H2Li2Pd [I4/mmm] / DFT (r2SCAN) / n(Pd 4d) per atom summed over filled states: 9.5 / barycentre of the filled part of the Pd 4d band referenced to the Fermi energy: -3.24 eV / n(H 1s) per atom summed over filled states: 1.4 / barycentre of the filled part of the H 1s band referenced to the Fermi energy: -5.42 eV
Au2Ga2SrY [P-3m1] / DFT (r2SCAN) / n(Ga 4p) per atom summed over filled states: 2.7 / barycentre of the filled part of the Ga 4p band referenced to the Fermi energy: -2.20 eV
Mg2Zn3Zr [P4/mmm] / DFT (r2SCAN) / n(Zr 4d) per atom summed over filled states: 3.7 / barycentre of the filled part of the Zr 4d band referenced to the Fermi energy: -1.66 eV / n(Zn 3d) per atom summed over filled states: 10 / barycentre of the filled part of the Zn 3d band referenced to the Fermi energy: -7.55 eV
Al7AuLa2 [P-4m2] / DFT (r2SCAN) / n(Al 3p) per atom summed over filled states: 2.2 / barycentre of the filled part of the Al 3p band referenced to the Fermi energy: -3.43 eV
MgPt6Y [P4/mmm] / DFT (r2SCAN) / n(Y 4d) per atom summed over filled states: 2.3 / barycentre of the filled part of the Y 4d band referenced to the Fermi energy: -3.32 eV / n(Pt 5d) per atom summed over filled states: 9.0 / barycentre of the filled part of the Pt 5d band referenced to the Fermi energy: -3.16 eV
BiNaS3Sn [P21/m] / r2SCAN+rVV10 / n(Bi 6s) per atom summed over filled states: 2.0 / centroid of the occupied Bi 6s PDOS (E_VBM = 0): -9.89 eV / n(Bi 6p) per atom summed over filled states: 2.2 / n(Sn 5s) per atom summed over filled states: 1.8 / centroid of the occupied Sn 5s PDOS (E_VBM = 0): -5.38 eV / n(Sn 5p) per atom summed over filled states: 1.8
BaIn2Al2 [P4/nmm] / DFT (r2SCAN) / n(Ba 5p) per atom summed over filled states: 5.9 / barycentre of the filled part of the Ba 5p band referenced to the Fermi energy: -14.01 eV / n(In 5s) per atom summed over filled states: 1.1 / barycentre of the filled part of the In 5s band referenced to the Fermi energy: -5.99 eV / n(In 5p) per atom summed over filled states: 2.4 / barycentre of the filled part of the In 5p band referenced to the Fermi energy: -2.93 eV
As2MgSe4 [C2/m] / DFT (r2SCAN) / n(As 4s) per atom summed over filled states: 2.0 / centroid of the occupied As 4s PDOS (E_VBM = 0): -10.06 eV / n(As 4p) per atom summed over filled states: 2.7 / n(Se 4p) per atom summed over filled states: 4.6 / centroid of the occupied Se 4p PDOS (E_VBM = 0): -2.60 eV
AuHf2Nb [P4/mmm] / DFT (r2SCAN) / n(Hf 5d) per atom summed over filled states: 3.0 / barycentre of the filled part of the Hf 5d band referenced to the Fermi energy: -1.89 eV / n(Nb 4d) per atom summed over filled states: 4.4 / barycentre of the filled part of the Nb 4d band referenced to the Fermi energy: -1.41 eV / n(Au 5d) per atom summed over filled states: 9.5 / barycentre of the filled part of the Au 5d band referenced to the Fermi energy: -5.49 eV
Fe2RuTa [P4mm] / DFT (r2SCAN) / n(Ta 5d) per atom summed over filled states: 3.9 / barycentre of the filled part of the Ta 5d band referenced to the Fermi energy: -3.22 eV / n(Fe 3d) per atom summed over filled states: 6.7 / barycentre of the filled part of the Fe 3d band referenced to the Fermi energy: -2.74 eV / n(Ru 4d) per atom summed over filled states: 7.4 / barycentre of the filled part of the Ru 4d band referenced to the Fermi energy: -3.03 eV
BiO6PZn2 [Pnma] / DFT (r2SCAN) / n(Bi 6s) per atom summed over filled states: 1.7 / centroid of the occupied Bi 6s PDOS (E_VBM = 0): -8.40 eV / n(Bi 6p) per atom summed over filled states: 1.4 / centroid of the occupied Bi 6p PDOS (E_VBM = 0): -3.54 eV / n(Zn 3d) per atom summed over filled states: 9.9 / centroid of the occupied Zn 3d PDOS (E_VBM = 0): -4.68 eV
Cs2SiPo3 [C2/m] / r2SCAN+rVV10 / n(Cs 5p) per atom summed over filled states: 6.0 / centroid of the occupied Cs 5p PDOS (E_VBM = 0): -8.63 eV / n(Si 3p) per atom summed over filled states: 2.5 / centroid of the occupied Si 3p PDOS (E_VBM = 0): -3.91 eV / n(Po 6p) per atom summed over filled states: 4.6 / centroid of the occupied Po 6p PDOS (E_VBM = 0): -1.41 eV
Ge3PdY4 [Pmm2] / DFT (r2SCAN) / n(Ge 4p) per atom summed over filled states: 3.0 / barycentre of the filled part of the Ge 4p band referenced to the Fermi energy: -2.53 eV
CoFeIr2Ta2Zn2 [P-4m2] / DFT (r2SCAN) / n(Ir 5d) per atom summed over filled states: 8.1 / barycentre of the filled part of the Ir 5d band referenced to the Fermi energy: -3.48 eV / n(Zn 3d) per atom summed over filled states: 9.9 / barycentre of the filled part of the Zn 3d band referenced to the Fermi energy: -7.26 eV
Sc3InP [Pm-3m] / DFT (r2SCAN) / n(P 3p) per atom summed over filled states: 4.0 / barycentre of the filled part of the P 3p band referenced to the Fermi energy: -3.90 eV
Ge2In3La3Pt [P-62m] / DFT (r2SCAN) / n(Ge 4p) per atom summed over filled states: 2.8 / barycentre of the filled part of the Ge 4p band referenced to the Fermi energy: -2.42 eV
Ga2NTa3 [P4132] / DFT (r2SCAN) / n(N 2p) per atom summed over filled states: 4.1 / barycentre of the filled part of the N 2p band referenced to the Fermi energy: -6.46 eV
CuPdScY [Amm2] / DFT (r2SCAN) / n(Cu 3d) per atom summed over filled states: 9.7 / barycentre of the filled part of the Cu 3d band referenced to the Fermi energy: -3.36 eV
Ba4AuO [I41/a] / DFT (r2SCAN) / n(Ba 5p) per atom summed over filled states: 5.9 / barycentre of the filled part of the Ba 5p band referenced to the Fermi energy: -14.49 eV / n(Au 5d) per atom summed over filled states: 9.9 / barycentre of the filled part of the Au 5d band referenced to the Fermi energy: -4.43 eV / n(O 2p) per atom summed over filled states: 5.3 / barycentre of the filled part of the O 2p band referenced to the Fermi energy: -4.00 eV
C6H16N2O6 [P21] / r2SCAN+rVV10 / n(C 2p) per atom summed over filled states: 2.5 / centroid of the occupied C 2p PDOS (E_VBM = 0): -5.42 eV / n(H 1s) per atom summed over filled states: 0.6 / centroid of the occupied H 1s PDOS (E_VBM = 0): -5.98 eV / n(O 2p) per atom summed over filled states: 4.8 / centroid of the occupied O 2p PDOS (E_VBM = 0): -3.16 eV
Ga2GeO5 [Pnnm] / DFT (r2SCAN) / n(Ge 4p) per atom summed over filled states: 0.9 / centroid of the occupied Ge 4p PDOS (E_VBM = 0): -4.11 eV / n(O 2p) per atom summed over filled states: 5.0 / centroid of the occupied O 2p PDOS (E_VBM = 0): -2.49 eV
MnPt7Sb2 [I4/mmm] / DFT (r2SCAN) / n(Mn 3d) per atom summed over filled states: 5.5 / barycentre of the filled part of the Mn 3d band referenced to the Fermi energy: -2.91 eV / n(Pt 5d) per atom summed over filled states: 9.1 / barycentre of the filled part of the Pt 5d band referenced to the Fermi energy: -3.39 eV / n(Sb 5s) per atom summed over filled states: 1.6 / barycentre of the filled part of the Sb 5s band referenced to the Fermi energy: -10.51 eV
Zr6ZnIn [Pm-3] / DFT (r2SCAN) / n(Zr 4d) per atom summed over filled states: 3.2 / barycentre of the filled part of the Zr 4d band referenced to the Fermi energy: -1.40 eV / n(Zn 3d) per atom summed over filled states: 9.9 / barycentre of the filled part of the Zn 3d band referenced to the Fermi energy: -6.93 eV / n(In 5s) per atom summed over filled states: 1.1 / barycentre of the filled part of the In 5s band referenced to the Fermi energy: -6.40 eV
LaNiCuGaSn [P4/nmm] / DFT (r2SCAN) / n(Cu 3d) per atom summed over filled states: 9.7 / barycentre of the filled part of the Cu 3d band referenced to the Fermi energy: -3.07 eV / n(Ga 4s) per atom summed over filled states: 1.2 / barycentre of the filled part of the Ga 4s band referenced to the Fermi energy: -6.39 eV / n(Ga 4p) per atom summed over filled states: 2.2 / barycentre of the filled part of the Ga 4p band referenced to the Fermi energy: -2.71 eV
LaCo4Ga8 [I4/mmm] / DFT (r2SCAN) / n(Ga 4s) per atom summed over filled states: 1.0 / barycentre of the filled part of the Ga 4s band referenced to the Fermi energy: -6.98 eV / n(Ga 4p) per atom summed over filled states: 2.2 / barycentre of the filled part of the Ga 4p band referenced to the Fermi energy: -4.25 eV
IrNb14Ru [Cmmm] / DFT (r2SCAN) / n(Nb 4d) per atom summed over filled states: 4.2 / barycentre of the filled part of the Nb 4d band referenced to the Fermi energy: -1.87 eV / n(Ru 4d) per atom summed over filled states: 7.2 / barycentre of the filled part of the Ru 4d band referenced to the Fermi energy: -2.86 eV / n(Ir 5d) per atom summed over filled states: 7.8 / barycentre of the filled part of the Ir 5d band referenced to the Fermi energy: -3.68 eV
Gd2YNiPt2Sn3 [Amm2] / DFT (r2SCAN) / n(Gd 5d) per atom summed over filled states: 2.2 / barycentre of the filled part of the Gd 5d band referenced to the Fermi energy: -2.87 eV / n(Gd 4f) per atom summed over filled states: 7.1 / barycentre of the filled part of the Gd 4f band referenced to the Fermi energy: -5.38 eV / n(Y 4d) per atom summed over filled states: 2.1 / barycentre of the filled part of the Y 4d band referenced to the Fermi energy: -2.81 eV
C26H38Ge2N4 [P-1] / r2SCAN+rVV10 / n(Ge 4p) per atom summed over filled states: 1.7 / centroid of the occupied Ge 4p PDOS (E_VBM = 0): -2.30 eV / n(C 2p) per atom summed over filled states: 2.9 / centroid of the occupied C 2p PDOS (E_VBM = 0): -5.50 eV
BH4NO8P2Zn [P-1] / DFT (r2SCAN) / n(B 2p) per atom summed over filled states: 1.1 / centroid of the occupied B 2p PDOS (E_VBM = 0): -6.76 eV / n(P 3p) per atom summed over filled states: 1.1 / centroid of the occupied P 3p PDOS (E_VBM = 0): -5.34 eV / n(O 2p) per atom summed over filled states: 5.1 / centroid of the occupied O 2p PDOS (E_VBM = 0): -2.95 eV
HfO24Y15 [C2] / DFT (r2SCAN) / n(Y 4d) per atom summed over filled states: 1.2 / barycentre of the filled part of the Y 4d band referenced to the Fermi energy: -6.42 eV / n(Hf 5d) per atom summed over filled states: 1.7 / barycentre of the filled part of the Hf 5d band referenced to the Fermi energy: -7.18 eV / n(O 2p) per atom summed over filled states: 4.9 / barycentre of the filled part of the O 2p band referenced to the Fermi energy: -5.95 eV
O6SnSr2Y [P21/c] / DFT (r2SCAN) / n(O 2p) per atom summed over filled states: 5.1 / barycentre of the filled part of the O 2p band referenced to the Fermi energy: -1.37 eV
BaPdSi2Sn [I4mm] / DFT (r2SCAN) / n(Sn 5p) per atom summed over filled states: 2.9 / barycentre of the filled part of the Sn 5p band referenced to the Fermi energy: -3.18 eV / n(Si 3p) per atom summed over filled states: 2.9 / barycentre of the filled part of the Si 3p band referenced to the Fermi energy: -3.04 eV